DFT results

* B2 nickel monoaluminide (space group Pm-3m): BEEF-vdW unit cell volume (2 atoms) 24.36 Å³
* TaAlCo6 (space group P-6m2): MACE-MPA-0 (machine-learned potential) unit-cell volume 94.86 Å³, number of formula units Z 1, volume per atom 11.86 Å³
* monoclinic Sc4STe5 (space group C2/m): r²SCAN unit cell volume 564.3 Å³, number of formula units Z 2
* NaAsCO (space group R3m): DFT-LDA unit-cell volume (hexagonal axes, Z = 3) 308.0 Å³
* trigonal NaSmS2 (space group P-3m1): vdW-DF-cx unit-cell volume 95.92 Å³, number of atoms in the cell 4, volume per atom 23.98 Å³
* orthorhombic GaAl2PSb2 (space group Imm2): GGA-PBEsol volume of the conventional unit cell 309.5 Å³, number of formula units Z 2
* orthorhombic Na2AuBi (space group Cmcm): GGA-PBEsol cell volume (Z = 4) 418.0 Å³, volume per atom 26.12 Å³
* Fe2InTaO6 (space group R3): r²SCAN unit cell volume (hexagonal axes) 342.6 Å³, number of formula units Z 3
* monoclinic Rb2NpSnSe4 (space group P2/m): r2SCAN+rVV10 unit cell volume 251.5 Å³, number of formula units Z 1
* monoclinic ZnHfF6 (space group C2/m): r²SCAN cell volume V (Z = 2) 244.5 Å³
* Bi3Te2Se (space group P3m1): GFN1-xTB (tight binding) cell volume 354.3 Å³, number of atoms in the cell 12, volume per atom 29.52 Å³
* tetragonal ZrCu6Al (space group P4/mmm): r2SCAN+SOC unit-cell volume 106.8 Å³, number of formula units Z 1, volume per atom 13.35 Å³
* α-tantalum hemicarbide: GGA-PBE unit cell volume (3 atoms) 41.94 Å³
* orthorhombic Hf2ZrWN4 (space group Pmm2): r2SCAN+SOC cell volume V (8 atoms) 89.89 Å³
* trigonal NaLiPuCl6 (space group P-31c): r2SCAN+U unit cell volume (18 atoms) 467.6 Å³
* monoclinic ordered CoI1.5Cl0.5 (space group C2): r2SCAN+rVV10 unit-cell volume (12 atoms) 392.8 Å³, volume per atom 32.73 Å³
* MnFeAl2 (space group Fm-3m): r²SCAN cell volume V 211.6 Å³, number of formula units Z 4, volume per atom 13.22 Å³
* cubic Nb3Sb (space group Pm-3n): PET-OMAD-S (machine-learned potential) cell volume (8 atoms) 143.8 Å³
* orthorhombic ordered Mg0.6Zn0.4Se0.4Te0.6 (space group Imm2): r²SCAN unit cell volume 576.1 Å³, number of atoms in the cell 20
* hexagonal ordered In0.25Al0.75Te (space group P6_3mc): HSEsol cell volume 512.6 Å³, number of atoms in the cell 16
* Sr3TaO5 (space group P-3): r²SCAN conventional cell volume (54 atoms) 963.9 Å³
* orthorhombic ZnPd2SiO5 (space group P222_1): r²SCAN cell volume 892.8 Å³, number of formula units Z 8
* LiSb2Te4 (space group R3m): r²SCAN cell volume (hexagonal axes) 626.4 Å³, number of atoms in the cell 21
* tetragonal SrBiNO2 (space group I4/mcm): MACE-MPA-0 (machine-learned potential) cell volume 309.3 Å³, number of atoms in the cell 20